DFT results

| Formula | Space group | Case | Theory | Remark | Result |
|---|---|---|---|---|---|
| La3SiN | Pnma | - | r²SCAN+rVV10 | - | stiffness matrix element C44 25.9 GPa; stiffness matrix element C55 25.0 GPa; stiffness matrix element C66 28.9 GPa |
| BaThV₂O₈ | P-3m1 | - | r2SCAN | - | formation enthalpy -3.15 eV/atom |
| C8H12N2NiO4S | Pmc21 | - | r²SCAN+rVV10 | - | hole mass along the a-axis 1.7 m0; hole effective mass along c 28 m0 |
| Ba₅InSe₆ | C2/m | - | HSE06 | - | maximum absolute local magnetic moment on In (atomic-sphere integration) 0.29 μB |
| HgCdSSe | P6₃mc | - | HSE06 | - | volumetric mass density 6.415 g/cm3; average nearest-neighbor distance 2.582 Å; a-axis lattice constant 4.268 Å; length of lattice vector c 13.92 Å; avg. NN distance at the Cd site (4 neighbors) 2.614 Å |
| hexagonal yttrium oxide sulfide | P-3m1 | native O interstitial, under the most favorable growth conditions for the defect | r²SCAN with HSE06 band edges | - | formation energy (charge +3, Fermi level at VBM) 2.43 eV; formation energy (charge +2, Fermi level at VBM) 1.78 eV; formation energy (charge +1, Fermi level at VBM) 1.82 eV; formation energy (charge 0, Fermi level at VBM) 2.09 eV; formation energy (charge -1, Fermi level at VBM) 4.41 eV; formation energy (charge -2, Fermi level at VBM) 5.36 eV |
| TaCu₂Al | P4mm | (110) face, 8.0-Å-thick slab | r²SCAN+SOC | - | WF 4.46 eV |
| Sn6Ge9Si | Cm | neutral Sn vacancy (site 1 of 6), 32-atom cell | r2SCAN | doubtful: a label or description may not fit the structure that was computed | mean radial displacement of the defect's first coordination shell (positive outward) -0.653 Å |
| Ti₂Ni₃Pt₄ | C2/m | - | r2SCAN | - | density of states at the Fermi energy including spin-orbit interaction 0.79 per eV per atom; cohesive energy with SOC 5.49 eV/atom |
| Sr₂Sn | Pnma | (001) face | the study of adsorption in HSE06+D4 (starting from r²SCAN's structures) | - | CO adsorption energy (HSE06+D4) -0.93 eV |
| W3MoSe2S6 | P3m1 | at 600 K | r²SCAN+rVV10 | - | cutoff frequency for 50% of the phonon heat transport in 100 nm grains 108 cm^-1; cutoff frequency for 90% of the phonon heat transport in 100 nm grains 159 cm^-1 |
| Mg2ZrO4 | C2/m | - | r2SCAN | - | effective mass of holes at 29° to the bc-plane normal 0.56 m0; effective hole mass parallel to b 2.0 m0; hole effective mass m_h* at 29° from [001] 8.5 m0 |
| monoclinic germanium monophosphide | - | Ge vacancy, Wyckoff position 4i (0.25, 0, 0.71) | r²SCAN+rVV10 with HSE06 band edges | further charges may be stable | charge-state transition level (-/2-) referenced to the VBM 0.72 eV; charge-state transition level (-/2-) under the CBM 0.39 eV |
| In₂Al₂BP₅ | Cm | - | PET-MAD-S 1.6 (machine-learned potential) | - | G_Hill 47.44 GPa; Young's modulus (Voigt–Reuss–Hill average) 119.7 GPa; isotropic Poisson ratio (VRH) 0.262; empirical Vickers hardness estimate 7.164 GPa; longitudinal wave velocity of the polycrystalline aggregate 6.328 km s⁻¹; v_t (polycrystal) 3.594 km s⁻¹ |
| a-ZrBaON (34.8 at.% Zr, 3.9 at.% Ba, 36.8 at.% O and 24.5 at.% N) | - | - | r²SCAN+rVV10 | a learned potential made the glass; this method failed its lab check; its conductivities tend to be low | thermal conductivity (Allen-Feldman, 100 K) 0.450 W/(m K); thermal conductivity (Allen-Feldman, 150 K) 0.626 W/(m K); thermal conductivity (Allen-Feldman, 200 K) 0.750 W/(m K); thermal conductivity (Allen-Feldman, 250 K) 0.836 W/(m K); thermal conductivity (Allen-Feldman, 400 K) 0.969 W/(m K); thermal conductivity (Allen-Feldman, 500 K) 1.01 W/(m K) |
| C₃₀H₄₀S₈ | P-1 | - | r²SCAN+rVV10 | - | formation enthalpy -0.06 eV/atom |